Simulation summary

Task: estimate the PET-OMAD-S (machine-learned potential) result for Y5Sc3As4P4 in C2/m.
Answer: volume of the conventional unit cell 685.9 Å³ and number of atoms in the cell 32

Q: What does SevenNet-0 (machine-learned potential) give for BaSrScFeO6 in F-43m (remark: not the ground state)?
A: The unit cell volume (40 atoms) is 511.1 Å³.

Q: What does DFT (PBEsol) give for CaIr2SiGe in I4mm?
A: The conventional cell volume (10 atoms) is 170.9 Å³ and the volume per atom is 17.09 Å³.

Q: What does vdW-DF3-opt1 give for Sr₄AsSbBr₂ in #10?
A: The volume of the conventional unit cell is 268.2 Å³ and the number of atoms in the cell is 8.

Task: estimate the DFT (PBEsol) result for Al₂Ga₃InP₆ in #5.
Answer: volume of the conventional unit cell 504.8 Å³ and number of atoms in the cell 24

Task: estimate the r²SCAN+U+rVV10 result for BiCo2GaO5 in Pca21.
Answer: unit cell volume 509.0 Å³ and number of formula units Z 4

Task: estimate the DFT (PBE) result for BiLaK in #44.
Answer: cell volume (Z = 4) 465.7 Å³

Q: What does r2SCAN meta-GGA give for elpasolite-type InAgCs₂F₆?
A: The unit cell volume is 743.1 Å³ and the number of atoms in the cell is 40.

Q: What does MS2 give for SnSb3 in R-3m?
A: The unit-cell volume (hexagonal axes) is 680.1 Å³, the number of formula units Z is 6 and the volume per atom is 28.34 Å³.

Task: estimate the MACE-MPA-0 (machine-learned potential) result for AlGaCu₂Zr₂ in #187.
Answer: unit-cell volume 100.1 Å³, number of atoms in the cell 6 and volume per atom 16.68 Å³

Task: estimate the PET-OMat-S (machine-learned potential) result for Sc₂Ba₂O₅ in #123.
Answer: unit cell volume (Z = 1) 145.2 Å³

Task: estimate the r2SCAN meta-GGA result for La4Ce3YN8 in R-3m.
Answer: unit-cell volume (hexagonal axes, 48 atoms) 820.3 Å³

Q: What does r2SCAN meta-GGA give for Be₄BiNaN₄ in #97?
A: The cell volume V (Z = 2) is 216.2 Å³ and the volume per atom is 10.81 Å³.

Task: estimate the OFR2 result for SnAu₂MgS₄ in #111.
Answer: cell volume 184.8 Å³ and number of formula units Z 1

Q: What does DFT (PBEsol) give for PbCoRh₂ in #139?
A: The cell volume V is 119.3 Å³ and the number of formula units Z is 2.

Task: estimate the r2SCAN meta-GGA result for Ba₂PoO₅ in #15.
Answer: volume of the unit cell (Z = 4) 546.2 Å³